First-principles data

Within PBEsol, tetragonal Ti₂WFe₃ intermetallic [P4/mmm] is found to have a V/N of 12.6 Å³/atom.